Computed values

We ran r²SCAN on Zr4IrPt (P4/mcc, #124) and found that its lightness (L*) is 80, its CIELAB a* is 2, its color parameter b* is 5 and its C* value in CIELAB color space is 5. When ZrAuZn3 (P2_1/m, #11) is calculated with r²SCAN, the lightness (L*) is 75, the CIELAB a* is 3, the color parameter b* is -1 and the C* value in CIELAB color space is 4. We ran r²SCAN on Au2F (C2, #5) and found that its lightness (L*) is 68, its CIELAB a* is 3, its color parameter b* is 7 and its C* value in CIELAB color space is 8. We ran r²SCAN on VPd3 (P6_3/mmc, #194) and found that its lightness (L*) is 83, its CIELAB a* is -2, its color parameter b* is 2 and its C* value in CIELAB color space is 3. When Sr2YPt4In3 (P-4m2) is calculated with r²SCAN, the lightness (L*) is 77, the CIELAB a* is 3, the color parameter b* is 9 and the C* value in CIELAB color space is 10. When Y2Ga3Al (Fmmm, #69) is calculated with r²SCAN, the lightness (L*) is 73, the CIELAB a* is 5, the color parameter b* is 0.00 and the C* value in CIELAB color space is 5. We ran r²SCAN on Sr2Pd2Pt2P3 (I-4m2) and found that its lightness (L*) is 72, its CIELAB a* is 3, its color parameter b* is 3 and its C* value in CIELAB color space is 4. When SrAuGa6 (P4/mmm) is calculated with r²SCAN, the lightness (L*) is 80, the CIELAB a* is -1, the color parameter b* is -3 and the C* value in CIELAB color space is 3. When ScNiRhAu (Pmmm, #47) is calculated with r²SCAN, the lightness (L*) is 82, the CIELAB a* is 0.00, the color parameter b* is -1 and the C* value in CIELAB color space is 1. When K3Y2HfS6 (C2/m, #12) is calculated with r²SCAN, the lightness (L*) is 45, the CIELAB a* is -4, the color parameter b* is -5 and the C* value in CIELAB color space is 7. We ran r²SCAN on Mg3TaIr4 (P4/mmm, #123) and found that its lightness (L*) is 79, its CIELAB a* is -5, its color parameter b* is 3 and its C* value in CIELAB color space is 6. When Rh2PdPt (P4mm, #99) is calculated with r²SCAN, the lightness (L*) is 91, the CIELAB a* is 0.00, the color parameter b* is 2 and the C* value in CIELAB color space is 2.